With r2SCAN+rVV10, we obtain for Ba4Cd21Te5 (P321) a volume of the unit cell of 849.3 Å³ and a number of formula units Z of 1. Calculations on the Hf-Rh-Co compound Hf₃RhCo₂ (Cmmm, orthorhombic) with SevenNet-l3i5 (machine-learned potential) yield a unit cell volume of 196.0 Å³ and a number of formula units Z of 2. Calculations on B2 IrAl (Pm3̄m, cubic) with hybrid DFT (HSE06) yield a unit-cell volume of 26.58 Å³ and a number of atoms in the cell of 2. With DFT (LDA), we obtain for cubic PbHfO₃ a unit cell volume of 67.10 Å³, a number of formula units Z of 1 and a volume per atom of 13.42 Å³. With DFT-PBEsol, we obtain for ordered LaCuGe₀.₅Sn₀.₅ (P6̄m2, hexagonal) a unit-cell volume (6 atoms) of 136.2 Å³. With DFT (r2SCAN), we obtain for Ta₃VGe₂C₂ (P3m1, trigonal) a volume of the unit cell of 108.6 Å³ and a number of formula units Z of 1. Calculations on Nb₂C (niobium carbide) (Pnma, orthorhombic) with PET-MAD (a learned potential that was trained on r2SCAN), at its own relaxed structure and not DFT's yield a unit cell volume of 169.4 Å³ and a number of atoms in the cell of 12. With rVV10, we obtain for TaCuTe₅ (tantalum copper telluride) (Cmcm, orthorhombic) a cell volume (28 atoms) of 804.7 Å³ and a volume per atom of 28.74 Å³. Calculations on wurtzite CdSe with DFT (LDA) yield a cell volume V of 109.8 Å³, a number of formula units Z of 2 and a volume per atom of 27.45 Å³. Calculations on Na₂UO₄ (sodium uranium oxide) (Pccn, orthorhombic) with DFT (r2SCAN) yield a cell volume V of 416.1 Å³, a number of atoms in the cell of 28 and a volume per atom of 14.86 Å³. With r2SCAN+rVV10, we obtain for Ni₃GeTe₂ (P6₃/mmc, hexagonal) a cell volume V of 217.3 Å³ and a number of formula units Z of 2. With DFT (r2SCAN), we obtain for Mg3RuO5 (C2/m) a volume of the conventional unit cell of 367.6 Å³ and a number of atoms in the cell of 36. With SevenNet-l3i5 (machine-learned potential), we obtain for the Mo-Ag compound Mo₄Ag (I4/mmm, tetragonal) a volume of the unit cell of 172.4 Å³ and a number of formula units Z of 2. With PET-OMAD-S (machine-learned potential), we obtain for ScInN₂ (scandium indium nitride) (P3m1, trigonal) a unit-cell volume of 174.2 Å³, a number of formula units Z of 3 and a volume per atom of 14.51 Å³. With DFT-PBEsol, we obtain for LiSiNO (R3m, rhombohedral) a unit cell volume (hexagonal axes) of 114.2 Å³ and a number of atoms in the cell of 12. With rVV10, we obtain for TiTe2 (R3m) a volume of the conventional unit cell (hexagonal axes) of 256.1 Å³ and a number of formula units Z of 3. With DFT-PBE, we obtain for In₆P₄AsSb (Cm, monoclinic) a unit cell volume of 684.7 Å³ and a number of formula units Z of 2. With DFT (LDA), we obtain for face-centered cubic Ru a conventional cell volume of 52.93 Å³ and a number of atoms in the cell of 4. With DFT-PBEsol, we obtain for Sc2O3 (R-3c) a unit-cell volume (hexagonal axes) of 345.3 Å³ and a number of formula units Z of 6. With DFT (r2SCAN), we obtain for the Ir-Cu-Ga compound IrCuGa₄ (I422, tetragonal) a cell volume V (Z = 2) of 184.6 Å³ and a volume per atom of 15.38 Å³. With PET-OMat-S (machine-learned potential), we obtain for Ni2In3Al (Cmmm) a cell volume of 454.2 Å³ and a number of formula units Z of 4. With DFT (LDA), we obtain for ordered Mg₀.₂₅Cd₀.₅Zn₀.₂₅Te (Cm, monoclinic) a unit-cell volume (16 atoms) of 495.8 Å³. Calculations on Bi2ScAlO6 (P4/mmm) with DFT (r2SCAN) yield a cell volume V of 119.0 Å³ and a number of formula units Z of 1. With DFT (r2SCAN), we obtain for the Sr-Ir-In-Sn compound SrIrInSn (R3m, rhombohedral) a conventional cell volume (hexagonal axes, Z = 3) of 313.4 Å³.